DFT results

1. La3AgO6 (#10), Ag_i: r2SCAN with HSE06 band edges (remark: further charges may be stable) zero-phonon energy for hole capture at a centre of charge +1 1.23 eV, classical barrier for nonradiative hole capture in charge state +1 0.10 eV
2. Ca3VN3 (Cmcm), C on N's site, site 8g at 0.19 0.62 0.25: r2SCAN with HSE06 band edges ZPL of the conduction-band-to-defect transition (initial charge state 0) 1.09 eV, relaxation energy for electron capture in charge state 0 0.31 eV, ⟨ħω⟩ (e⁻ capture, initial q = 0) 60 meV, lower bound on the HR factor for electron capture at charge 0 5.2, classical activation energy for non-radiative electron capture by a centre of charge 0 0.48 eV, emission peak energy for radiative electron capture in charge state 0 0.78 eV